Computed values

| crystal | symmetry | system | theory | remark | result | lab value |
|---|---|---|---|---|---|---|
| Zr$_2$Pd$_3$Zn | P4mm | - | r2SCAN | - | N(E$_F$) 0.49 per eV per atom | - |
| LaZnPO | P4/nmm | - | r²SCAN+rVV10 | - | ΔH$_f$ -2.12 eV/atom | - |
| CuO | P2/m | - | r²SCAN+U | - | ΔH$_f$ -0.81 eV/atom | CuO (monoclinic, C2/c): formation enthalpy -155.2 kJ/mol (298 K) |
| HfCuCd | P4/nmm | - | r2SCAN | - | ΔH$_f$ 0.15 eV/atom | - |
| Sn_Si at the MoSi$_2$(001)/Si(110) interface | - | 1.59×10¹⁴ per cm² | r2SCAN | an idealized interface; this method failed its lab check | Schottky barrier height change for electrons relative to the clean interface -0.07 eV | - |
| LiVCl$_3$ | C2/m | - | r²SCAN + SOC | - | V orbital moment for magnetization along the b axis -0.024 μ_B | - |
| Ba$_3$SiO | Imma | - | r2SCAN | - | G$_{Hill}$ 16.28 GPa; Hill-averaged Young's modulus 43.21 GPa; ν (Hill average) 0.327; polycrystalline longitudinal sound velocity 3.588 km/s; polycrystalline shear wave velocity 1.820 km/s | - |
| Na$_3$Cr$_3$TiO$_8$ | R$\bar{3}$m | - | r²SCAN+U | - | ab-plane hole mass 3.9 m_e; effective mass of holes in the c direction 8.4 m_e | - |
| Na3H2I | Immm | - | r2SCAN | - | n-type DOS effective mass 0.86 m_e; effective density of states in the conduction band at 300 K 2e+19 cm^-3; energy distance from the lowest conduction band to the next 0.83 eV; hole effective mass m$_h$* 2.0 m_e; hole density-of-states effective mass 2.1 m_e; 300 K effective density of valence-band states N$_V$ 7.5e+19 cm^-3 | - |
| NiRhF6 | P312 | - | r²SCAN+U | - | formation energy relative to the convex hull 15 meV/atom; ρ$_{calc}$ 4.99 g cm⁻³ | - |
| Ca2SiB2O7 | P-421m | - | r2SCAN | - | linear strain along a (%) per 1% increase in volume 0.29; percent change in lattice parameter c per 1% change in volume 0.42 | - |
| MnAu$_6$Zn | C2/m | - | r2SCAN | - | ΔH$_f$ -0.17 eV/atom | - |
| Sc$_4$RhAl$_3$ | P4/mmm | - | r2SCAN | - | PDOS(E$_F$) of scandium 3d orbitals per eV per atom of Sc 0.48; PDOS(E$_F$) of rhodium 4d orbitals per eV per atom of Rh 0.59; PDOS(E$_F$) of aluminum 3p orbitals per eV per atom of Al 0.15 | - |
| CdZn$_2$Ga | P4/mmm | on the lattice of AuZn2Ga | r2SCAN | - | density of states N(E) averaged over approximately E$_F$ ± 0.2 eV 0.221 states/eV per atom; direction-averaged ω$_p$ 9.347 eV; ω$_p$ (basal plane) 10.66 eV; unscreened plasma frequency along c 5.913 eV; product of resistivity and electron mean free path, averaged over directions 9.082 10⁻¹⁶ Ω m²; ρ$_{0λ}$ within the basal plane 7.097 10⁻¹⁶ Ω m² | - |
| Ga$_2$Se$_5$ | I4/m | - | r²SCAN+rVV10 shifted to the HSE06 gap | - | index of refraction at 589 nm for light polarized perpendicular to the c-axis 4.13; n (E ∥ c, λ = 589 nm) 2.91 | - |
| Cu$_3$In$_3$O$_8$ | P2$_1$/c | - | r2SCAN | - | formation energy relative to the convex hull 32 meV/atom; cohesive energy 4.26 eV/atom; ρ$_{calc}$ 6.50 g cm⁻³ | - |
| Tl$_2$PdBr$_2$Cl$_2$ | Cmmm | - | r²SCAN + SOC | - | SOC-induced valence-band spin splitting 0.00 meV; k-linear spin-splitting coefficient of the valence band 0.00 eV Å; spin splitting of the conduction band 0.00 meV; linear spin-splitting coefficient of the conduction band 0.00 eV Å | - |
| HfTiGe | P$\bar{6}$2m | - | r2SCAN | - | ρλ product along the least favorable axis 59.0 ×10⁻¹⁶ Ω m² | - |
| h-BN | P6$_3$/mmc | Zn at an interstitial site, in the growth that favours it most | r²SCAN+rVV10 with HSE06 band edges | - | defect formation energy at the valence band maximum (q = +2) -0.29 eV; defect formation energy at the valence band maximum (q = +1) 1.89 eV; defect formation energy at the valence band maximum (q = 0) 4.63 eV; defect formation energy at the valence band maximum (q = -1) 9.90 eV; defect formation energy at the valence band maximum (q = -2) 15.83 eV | - |
| YOF (0001)/Ca$_2$Si (100) heterojunction | - | - | r²SCAN+rVV10 with HSE06 band edges | - | valence band offset ΔE$_v$ (positive if lower in Ca$_2$Si) -5.91 eV; conduction band offset ΔE$_c$ (positive if lower in Ca$_2$Si) 0.07 eV | - |
| NbPd9Cu2 | P4/mmm | - | r2SCAN | - | shortest Pd–Cu bond length 2.68 Å; distance between nearest palladium atoms 2.73 Å; shortest Nb–Pd bond length 2.74 Å | - |
| AlN | Fm$\bar{3}$m | N antisite on the Al site | DD-RSH-CAM | - | trap level E$_t$ − E$_v$ (2-/3-) 3.27 eV; trap depth E$_c$ − E$_t$ (2-/3-) 3.51 eV; trap level E$_t$ − E$_v$ (3-/4-) 4.61 eV; trap depth E$_c$ − E$_t$ (3-/4-) 2.17 eV | - |
| CdZnTe$_2$ (100) [zincblende (110)]/cubic CdSe (110) heterojunction | - | - | r²SCAN+rVV10 with dielectric-dependent hybrid r²SCAN band edges | not checked against measurements | valence band offset ΔE$_v$ (positive if lower in CdSe) 0.84 eV; conduction band offset ΔE$_c$ (positive if lower in CdSe) 0.89 eV | - |
| NaBaBi | P$\bar{6}$2m | - | r²SCAN + SOC | The undoped crystal's own electrons and holes change the coefficient by 10 μV/K or more up to 10¹⁸ per cm³ at 600 K and up to 10¹⁹ at 900 K, and the second set's often at heavier doping and lower temperature too. Those values, of which some even have their sign reversed, hang on the gap, and on giving electrons and holes the same relaxation time. r2SCAN usually makes a gap too narrow. HSE06 gives these bands a gap of 0.47 eV | S$_a$ (undoped, 300 K) -765 μV K⁻¹; S$_a$ (undoped, 600 K) -411 μV K⁻¹; S$_a$ (undoped, 900 K) -294 μV K⁻¹; undoped c-axis Seebeck coefficient at 300 K 183 μV K⁻¹; undoped c-axis Seebeck coefficient at 600 K -50 μV K⁻¹; undoped c-axis Seebeck coefficient at 900 K -123 μV K⁻¹ | - |
| Mn$_2$Sb$_2$O$_7$ | Fd$\bar{3}$m | - | r²SCAN+U | - | K/μ 1.79; compressional wave velocity 7.18 km/s; transverse sound velocity 4.07 km/s; average sound velocity 4.52 km/s; θ$_D$ 589 K; amorphous limit of the lattice thermal conductivity 1.6 W/mK | - |
| Rb$_2$MgHgF$_6$ | Fm$\bar{3}$m | - | mBEEF | - | mean atomic volume 16.1 A^3/atom | - |
| Rh$_4$Cu$_3$ | I4/mmm | - | r2SCAN | - | average Rh Bader charge -0.09 e; average Cu Bader charge 0.12 e | - |
| BaGe$_4$O$_9$ | P321 | - | r2SCAN | - | n-type DOS effective mass 0.39 m_e; effective density of states in the conduction band at 300 K 6e+18 cm^-3; energy distance from the lowest conduction band to the next 1.57 eV; hole effective mass m$_h$* 4.9 m_e; hole density-of-states effective mass 12 m_e; 300 K effective density of valence-band states N$_V$ 1e+21 cm^-3 | - |
| LiAlTe$_2$ | P$\bar{3}$m1 | - | r²SCAN+D3(BJ) | - | harmonic mean of the directional hole effective masses 0.353 m_e | - |
| Yb(CO$_3$)(OH) | P2$_1$2$_1$2$_1$ | - | r2SCAN | - | Yb magnetic moment 0.93 μ_B | - |
| YCuSi | P6$_3$/mmc | (0001) surface, top layer half a plane of Y, then CuSi | r2SCAN | - | surface energy per unit area 1.72 J m-2 | - |
| Co$_2$Pd$_6$Ni | Fmmm | -1.5% biaxial strain in the (001) plane | EAM (force field) | - | E$_{strain}$ 3.492 meV/atom; average in-plane stress (tensile positive) -2.812 GPa | - |